* NbAl2 (P6/mmm): DFT-PBEsol unit cell volume (3 atoms) 48.04 Å³, volume per atom 16.01 Å³
* Sr2TiNbSe6 (P4/mmm, no. 123): PW91 unit cell volume 262.6 Å³, number of atoms in the cell 10